Computed values

When UIr₂ in P6₃/mmc is calculated with derived from the RPA on the volume (on r²SCAN's orbitals), the mass density ρ within the random phase approximation (RPA) is 20.10 g cm⁻³. Experiment gives UIr2 (MgCu2 type (C15), Fd-3m) a density of 19.62 g/cm³ (293 K, X-ray powder diffraction).